{"compound": "Mg3ZnO4", "space_group": "P-43m, no. 215", "method": "PET-OMAD-S (machine-learned potential)", "unit cell volume [Å³]": 95.44, "number of atoms in the cell": 8}
{"compound": "Mg6PdIn3", "space_group": "P2_1/m, no. 11", "method": "r2SCAN", "conventional cell volume [Å³]": 421.8, "number of atoms in the cell": 20}
{"compound": "RbKBi4", "space_group": "I-4m2, no. 119", "method": "PBE", "volume of the conventional unit cell [Å³]": 458.5, "number of formula units Z": 2}
{"compound": "Hf4W", "space_group": "I4/m, no. 87", "method": "r2SCAN+rVV10", "unit cell volume [Å³]": 206.6, "number of atoms in the cell": 10}
{"compound": "Sc2Ga2As3N", "space_group": "I4/mmm, no. 139", "method": "PBEsol+SOC", "unit cell volume (Z = 2) [Å³]": 279.1}
{"compound": "InAlS3", "space_group": "R3c, no. 161", "method": "PBEsol", "volume of the conventional unit cell (hexagonal axes) [Å³]": 577.4, "number of formula units Z": 6, "volume per atom [Å³]": 19.25}
{"compound": "InGaPAs", "space_group": "Pmn2_1, no. 31", "method": "SevenNet-l3i5+D3(BJ) (machine-learned potential)", "cell volume V [Å³]": 193.6, "number of formula units Z": 2, "volume per atom [Å³]": 24.20}
{"compound": "Sn5Ge4Si", "space_group": "R3m, no. 160", "method": "PBE", "unit-cell volume (hexagonal axes) [Å³]": 907.3, "number of formula units Z": 3}
{"compound": "WZrTi2Si8", "space_group": "Amm2, no. 38", "method": "PET-MAD-S 1.6 (machine-learned potential)", "volume of the unit cell [Å³]": 350.2, "number of formula units Z": 2}
{"compound": "ScNbS4", "space_group": "P2/c", "method": "SevenNet-l3i5 (machine-learned potential)", "conventional cell volume [Å³]": 257.5, "number of formula units Z": 2}
{"compound": "K2Pb2Se3", "space_group": "C2/m", "method": "TM", "cell volume (Z = 2) [Å³]": 510.9}
{"compound": "wurtzite cadmium sulfide", "space_group": "P6_3mc, no. 186", "method": "PBEsol", "conventional cell volume (4 atoms) [Å³]": 99.29}
{"compound": "Ag4HgGe2S7", "space_group": "Cc, no. 9", "method": "r2SCAN", "unit-cell volume (Z = 4) [Å³]": 1268}
{"compound": "TiPdSi4", "space_group": "Amm2, no. 38", "method": "PBEsol", "volume of the conventional unit cell (Z = 2) [Å³]": 170.3}
{"compound": "La2MgIr2", "space_group": "C2/c", "method": "r2SCAN", "unit-cell volume (Z = 4) [Å³]": 468.0}
{"compound": "BST50 (BaSrTi2O6)", "space_group": "P4/mmm, no. 123", "method": "LDA", "volume of the conventional unit cell (10 atoms) [Å³]": 119.3, "volume per atom [Å³]": 11.93}